Ca2IrZn7 (P-4m2) by r2SCAN meta-GGA -> ħω_p (intraband, unscreened) 5.21 eV, lowest principal unscreened plasma frequency 2.41 eV, lowest plasmon energy 12.84 eV, −ε_1/ε_2 at 633 nm 1.1, solar absorptance α_s (opaque) 25 %, daylight transmittance of a 10 nm film 33 %
Ba-Pt compound BaPt2 (Fd-3m, No. 227) by r2SCAN meta-GGA -> ΔE_f -0.86 eV/atom
SnSi3Ge6 (Cm) by DD-PBE0 -> calculated band gap E_g 0.54 eV
MnTa4C2S4 (P2/m, No. 10) by r2SCAN meta-GGA -> absolute local spin moment on Mn including SOC 4.15 Bohr magnetons